Calculated properties

PET-OMat-S (machine-learned potential) predicts that TiWCu in P4/nmm has a volume of the unit cell of 88.74 Å³ and a number of formula units Z of 2.
PBEsol+D3 gives gallium(III) phosphide a unit cell volume (Z = 4) of 161.6 Å³.
r2SCAN gives ScZnGaAl in Pmmm a unit-cell volume (Z = 1) of 66.24 Å³.
r2SCAN gives tetragonal Pt3YB in P4mm a unit cell volume (5 atoms) of 79.07 Å³.